First-principles data

Formula, Space group, Functional, Conventional cell volume [Å³], Number of atoms in the cell
Cs4SnF6, Cm, rVV10, 544.7, 22
ScNi₂, Fd-3m, GGA-PBE, 330.5, 24